DFT results

With revPBE+D3(BJ), we obtain for simple cubic Se a conventional cell volume (1 atom) of 21.28 Å³.
Calculations on GaAl3PNAs2 (Cm) with hybrid DFT (HSE06) yield a unit cell volume (Z = 2) of 296.4 Å³ and a volume per atom of 18.53 Å³.
Calculations on Ti2YS (R3m) with BEEF-vdW yield a volume of the unit cell (hexagonal axes) of 244.5 Å³ and a number of atoms in the cell of 12.
With DFT (r2SCAN), we obtain for MgTiZn2 (Fm-3m) a cell volume of 253.9 Å³, a number of formula units Z of 4 and a volume per atom of 15.87 Å³.